## Zr₃Ni₂Pd₂Sb₄ (zirconium nickel palladium antimonide) (Pm, #6)
r2SCAN + SOC results
remark: The undoped crystal's own electrons and holes change the coefficient by 10 μV/K or more up to 10²¹ per cm³ at 300 K, up to 10²¹ at 600 K and up to 10²¹ at 900 K, and the second set's often at heavier doping and lower temperature too. Those values, of which some even have their sign reversed, hang on the overlap, and on giving electrons and holes the same relaxation time. HSE06 gives these bands no gap
300 K undoped thermopower along the axis of third-highest σ: -86 uV/K
600 K undoped thermopower along the axis of third-highest σ: -108 uV/K
900 K undoped thermopower along the axis of third-highest σ: -106 uV/K

## Sr2NpPuO6 (P21/c)
r2SCAN shifted to the HSE06 gap results
refractive index at 589 nm normal to the ab plane: 2.19
RI at 589 nm (along a): 2.26
refractive index along the b axis at 589 nm: 2.29

## Ge₂PtSe₂Te₂ (C2/m, #12), 2D sheet, layer number N = 1
HSE06+D3 results
mean nearest-neighbour distance: 2.508 Å
vertical distance between the top and bottom atoms: 6.250 Å
lattice parameter a: 3.789 Å
lattice parameter b: 11.28 Å

## Ti₇CrC₈ (titanium chromium carbide) (Fm3̄m, #225), double counting: fixed, bands: r2scan, kelvin: 600
r2SCAN+DMFT at 600 K with a fixed double counting, paramagnetic results
DMFT bandgap Eg in the PM phase: 0.0 eV
largest screened local moment along one axis from paramagnetic DMFT: 1.00 μ_B
largest unscreened (instantaneous) local moment along one axis within DMFT: 2.08 μ_B

## Sc2NbZn (P4/mmm), neutral Sc-on-Nb antisite, 32-atom cell
PBEsol results
electronic density of states near the Fermi level (within about 0.4 eV): 0.946 states/eV per atom

## Ti-Fe-Rh compound Ti₂FeRh₅ (Pbam, #55)
r2SCAN results
g(EF): 0.62 per eV per atom

## MgTaNbO₆ (magnesium tantalum niobium oxide) (P2₁2₁2, #18), 300 K
r2SCAN results
median mean free path of heat carriers: 53 nm
median velocity of the phonons responsible for heat conduction: 3.0 km/s
median phonon scattering time for heat-carrying modes: 17 ps

## KLiSi₂O₅ (P2₁, #4), 600 K
r2SCAN results
median mean free path of heat carriers: 1.1 nm
median velocity of the phonons responsible for heat conduction: 2.3 km/s
median phonon scattering time for heat-carrying modes: 0.50 ps

## dimolybdenum nitride (I4₁/amd, #141)
G0W0@r2SCAN results
inelastic lifetime τ of 2 eV electrons in the G0W0 approximation: 4.8 fs
G0W0 electron inelastic mean free path at 2 eV: 1.5 nm
G0W0 electron inelastic mean free path at 5 eV: 0.6 nm
G0W0 hole lifetime at 2 eV: 8.1 fs
inelastic scattering length of holes at 2 eV in the G0W0 approximation: 2.5 nm

## SrCaB₅O₉Cl·H₂O (P1, #1)
r2SCAN results
remark: signs depend on the cell's orientation
piezo coefficient d21: -9.5 pC/N
piezo coefficient d22: 9.3 pC/N
piezo coefficient d23: -4.6 pC/N
piezo coefficient d24: 5.7 pC/N
piezo coefficient d25: 1.4 pC/N
piezo coefficient d26: 2.9 pC/N

## Al8P7As (R3m)
PET-OMAD-S (machine-learned potential) results
wavenumber of the lowest-lying optical phonon at the Brillouin zone centre (negative if imaginary): 44.20 1/cm
direction-averaged lattice contribution to the thermal conductivity at 300 K: 43.45 W m-1 K-1
in-plane (⊥ c) lattice thermal conductivity at 300 K: 51.39 W m-1 K-1
phonon thermal conductivity along the c-axis at 300 K: 27.57 W m-1 K-1
directionally averaged lattice thermal conductivity at 300 K without isotope scattering: 43.45 W m-1 K-1

## PdSi₃P₂ (P1, #1)
r2SCAN + SOC results
remark: The undoped crystal's own electrons and holes change the coefficient by 10 μV/K or more up to 10¹⁸ per cm³ at 300 K, up to 10¹⁹ at 600 K and up to 10²⁰ at 900 K, and the second set's often at heavier doping and lower temperature too. Those values, of which some even have their sign reversed, hang on the gap, and on giving electrons and holes the same relaxation time. r2SCAN usually makes a gap too narrow. HSE06 gives these bands a gap of 0.35 eV
thermopower S (undoped, best-conducting direction, 300 K): -56 uV/K
thermopower S (undoped, best-conducting direction, 600 K): -101 uV/K
thermopower S (undoped, best-conducting direction, 900 K): -116 uV/K
Seebeck coefficient S of the undoped material at 300 K along the axis of second-highest conductivity: -28 uV/K
Seebeck coefficient S of the undoped material at 600 K along the axis of second-highest conductivity: 62 uV/K
Seebeck coefficient S of the undoped material at 900 K along the axis of second-highest conductivity: 83 uV/K

## TlMnIBr₂ (P2₁/m, #11)
r2SCAN+U+rVV10 results
6s orbital population per Tl atom (occupied states): 2.0
mean energy of the filled thallium 6s states measured from the valence band edge: -3.75 eV
6p orbital population per Tl atom (occupied states): 0.9
3d orbital population per Mn atom (occupied states): 5.2
mean energy of the filled manganese 3d states measured from the valence band edge: -3.49 eV
5p orbital population per I atom (occupied states): 5.4

## Fe-Co-Ni-Ir compound FeCoNiIr (Pmmm, #47)
r2SCAN results
abs. cross section per particle volume (small sphere in water, 400–700 nm): 11 μm²/μm³
abs. cross section per particle volume (small sphere in water, 700–1350 nm): 4.0 μm²/μm³

## SrTiOsO₆ (strontium titanium osmium oxide) (C2, #5), 189Os Mössbauer spectroscopy
r2SCAN results
δ(Os) relative to the ¹⁸⁹Ir source: -1.01 mm/s

## cubic scandium fluoride
r2SCAN results
computed smallest direct band-gap energy Eg,dir: 7.50 eV

## Y-Au-Zn compound YAuZn₁₁ (C2/m, #12)
r2SCAN results
interband part of Im ε(ω) at a photon energy of 0.5 eV: 95
interband part of Im ε(ω) at a photon energy of 0.75 eV: 55
interband part of Im ε(ω) at a photon energy of 1 eV: 42
interband part of Im ε(ω) at a photon energy of 1.25 eV: 32
interband part of Im ε(ω) at a photon energy of 1.5 eV: 30
interband part of Im ε(ω) at a photon energy of 2 eV: 24

## L12 Ag₃In, uniaxial strain ∥ [111]: -1%
PBEsol results
electronic density of states near the Fermi level (within about 0.2 eV): 0.295 states/eV per atom
avg. Fermi velocity vF: 12.21 10⁵ m/s

## sodalite-type zinc oxide
r2SCAN results
elastic stiffness C11: 188 GPa
elastic stiffness C12: 86.2 GPa
elastic stiffness C44: 17.2 GPa

## non-crystalline SiBOxNy (Si:B = 79:21, O:N = 49:51)
r2SCAN results
remark: a learned potential made the glass
zero-frequency dielectric constant: 5.968

## La-Pd-Ga compound La₂Pd₅Ga₅ (Pmmm, #47)
r2SCAN results
abs. cross section per particle volume (small sphere in water, 400–700 nm): 24 μm²/μm³
abs. cross section per particle volume (small sphere in water, 700–1350 nm): 6.0 μm²/μm³

## Cu₂HgSnTe₂Se₂ (Fmm2, #42)
r2SCAN+rVV10 results
interband part of Im ε(ω) at a photon energy of 3 eV: 7.4
interband part of Im ε(ω) at a photon energy of 5 eV: 9.2

## TlGd(SeO₄)₂ (P3̄m1, #164)
r2SCAN results
energy above the hull (EAH): 3 meV/atom
cohesion energy: 4.28 eV atom⁻¹
density: 4.79 g cm⁻³
SOC-corrected formation energy: -1.435 eV atom⁻¹

## LiAsF6·3H2O (P63mc)
r2SCAN+rVV10 results
unsigned quadrupole coupling constant (QCC) of H: 0.287 MHz
max. NQR freq. (H): 0.223 MHz
arsenic electric field gradient (Vzz): 0.21 ×10²¹ V/m²
quadrupole asymmetry parameter for arsenic: 0.00
unsigned quadrupole coupling constant (QCC) of As: 1.60 MHz
max. NQR freq. (As): 0.800 MHz

## InGa₃Al₂N₆ (indium gallium aluminum nitride) (P3m1, #156)
OFR2 results
V/N: 11.7 Å^3/atom

## Mn(BF₄)F (C2/c, #15)
r2SCAN+U results
m*_DOS (electrons): 0.66 m_e
effective density of states for electrons at T = 300 K: 1.3e+19 cm⁻³
gap to the next-higher conduction band in the same spin channel: 0.37 eV
valence-band hole effective mass: 8.8 m_e
density-of-states mass md* for holes: 13 m_e
effective DOS Nv (T = 300 K): 1.2e+21 cm⁻³

## C₁₁H₉CeN₂O₇ (P1̄, #2)
r2SCAN+rVV10 shifted to the HSE06 gap results
long-wavelength limit of the optical refractive index n∞: 1.68
ε∞: 2.82
refractive index at a wavelength of 589 nm: 1.71
birefringence in the long-wavelength limit: 0.284
birefringence (λ = 589 nm): 0.313
constringence: 33

## Hg₂CdO₂(SeO₄) (P1̄, #2)
r2SCAN results
elastic stiffness C11: 169 GPa
elastic stiffness C12: 70.5 GPa
elastic stiffness C13: 41.2 GPa
elastic stiffness C22: 97.0 GPa
elastic stiffness C23: 36.2 GPa
elastic stiffness C33: 69.2 GPa

## Ag2AuF6 (P21/c)
r2SCAN results
density: 6.48 g cm⁻³

## Ca-Al compound Ca₅Al (Cmmm, #65)
r2SCAN results
interband part of Im ε(ω) at a photon energy of 0.5 eV: 70
interband part of Im ε(ω) at a photon energy of 0.75 eV: 45
interband part of Im ε(ω) at a photon energy of 1 eV: 30
interband part of Im ε(ω) at a photon energy of 1.25 eV: 24
interband part of Im ε(ω) at a photon energy of 1.5 eV: 15
interband part of Im ε(ω) at a photon energy of 2 eV: 9.7

## ScAlF6 (R-3), temperature: 300
r2SCAN results
largest eigenvalue of κ_lat (r2SCAN, phonon BTE, T = 300 K): 6.72 W m-1 K-1
average lattice thermal conductivity κL at 300 K without isotope scattering (Boltzmann transport equation, r2SCAN): 5.62 W m-1 K-1
four-phonon scattering rate of heat-carrying phonons normalized to their total rate at 300 K (Boltzmann equation, r2SCAN functional): 15.7 %
κ-weighted median phonon MFP (r2SCAN, BTE, 300 K): 5.7 nm
κ_lat along the a axis at 300 K from the phonon Boltzmann equation in r2SCAN: 5.08 W m-1 K-1
phonon thermal conductivity along b at 300 K from r²SCAN Boltzmann transport calculations: 5.08 W m-1 K-1

## BaSrCuGe₃ (barium strontium copper germanide) (Fmmm, #69)
r2SCAN results
interband part of Im ε(ω) at a photon energy of 0.5 eV: 18
interband part of Im ε(ω) at a photon energy of 0.75 eV: 19
interband part of Im ε(ω) at a photon energy of 1 eV: 13
interband part of Im ε(ω) at a photon energy of 1.25 eV: 14
interband part of Im ε(ω) at a photon energy of 1.5 eV: 14
interband part of Im ε(ω) at a photon energy of 2 eV: 15